| crystal | space group | case | method | remark | specific surface energy [J/m^2] |
|---|---|---|---|---|---|
| CsYCd2Te4 (001) surface | No. 12 | - | r²SCAN+rVV10 | - | 0.20 |
| Sc3ReO | Cmcm | (110) surface | r2SCAN | - | 1.19 |
| MnOs (210) surface | No. 221 | - | r2SCAN | - | 2.99 |
| La3MgO (111) surface | No. 221 | terminated by a half-occupied layer of O over La3Mg | r²SCAN+rVV10 | - | 1.10 |
| Ba3Al6Ge2O16 (001) surface | No. 5 | - | r2SCAN | - | 0.99 |
| ScIn3S6 | P21/m | (010) surface, 3.8 Å film | HISS | doubtful: it includes the strain energy of another functional's geometry | 0.17 |
| Mo5TeO16 | Pma2 | (201) surface | r2SCAN | may be polar | 0.59 |
| antiperovskite Mg3SbN (210) surface | - | - | r²SCAN+rVV10 | - | 1.28 |
| La2Ni16Ga (11-20) surface | No. 160 | - | r2SCAN | - | 1.84 |
| TaRu2 (110) surface | No. 139 | - | r2SCAN | - | 2.42 |
| BeZn3S4 (100) surface | No. 121 | t_film = 5.2 Å | r²SCAN+rVV10 | - | 1.60 |
| Ga5P3Te3 (101) surface | No. 8 | - | r2SCAN | - | 0.53 |